Sr2V3O8(OH) (P21/m) | r2SCAN+U | net moment 0.00 μB/atom
ordered Mg0.5Cd0.5Se (P-4m2) | r2SCAN | net moment 0.00 μB/atom
Cu10Fe2Sb4S13 (I-42m) | r2SCAN | net moment 0.00 μB/atom
NbCrPd6 (P4/mmm) | r2SCAN | net moment 0.00 μB/atom
GaAlGe2Si4Te2 (R-3m) | r2SCAN+rVV10 | net moment 0.00 μB/atom
NbWMn6 (P4/mmm) | r2SCAN | net moment 0.37 μB/atom
IrV2O6 (P42/mnm) | r2SCAN+U | net moment 0.11 μB/atom
LiNiAsO4 (P4122) | r2SCAN+U | net moment 0.00 μB/atom
Mn5As (C2/m) | r2SCAN | net moment 0.00 μB/atom
Co2TaAsO6 (P-3) | r2SCAN+U+rVV10 (remark: the magnetic order is undecided) | net moment 0.00 μB/atom
SnO2 (Pbca) | HSE06 | net moment 0.00 μB/atom
Ru2Co3Ni2 (R3m), (11-20) surface, 5.1 Å film | r2SCAN | net moment 1.35 μB/atom
Ba5Cr5O14 (P-3m1) | r2SCAN | net moment 0.00 μB/atom
Gd2P3N7 (P-42_1m) | r2SCAN | net moment 0.00 μB/atom
Sc5Hf5Ge6 (Amm2) | r2SCAN | net moment 0.00 μB/atom
Ba2MnTeSe2 (Pnma) | r2SCAN+rVV10 | net moment 0.00 μB/atom
Pb2Mn3O8 (C2/m) | r2SCAN+U+rVV10 | net moment 0.69 μB/atom
Pt2NiAl (I4/mmm) | r2SCAN | net moment 0.24 μB/atom
HfRu2Cd (P4/mmm) | r2SCAN | net moment 0.19 μB/atom
NaNi(SO4)F (C2/c) | r2SCAN+U | net moment 0.00 μB/atom
ScTi5N6 (C2/m) | r2SCAN | net moment 0.00 μB/atom
CuFe6Ni7 (P4/mmm), under an applied pressure of 1.5 GPa | PBEsol | net moment 1.34 μB/atom
Ca2NdTaO6 (P2_1) | HSE06 (remark: 4f moments left out) | net moment 0.00 μB/atom
Th2Zn2Te (R-3m) | r2SCAN+rVV10 | net moment 0.00 μB/atom